DFT results

When Ag₂Al₂S₂TeSe in P1 is calculated with HSE06, the conventional cell volume is 194.6 Å³ and the number of formula units Z is 1.
We ran r2SCAN on BaZnAsF in P4/nmm and found that its conventional cell volume (Z = 2) is 171.4 Å³.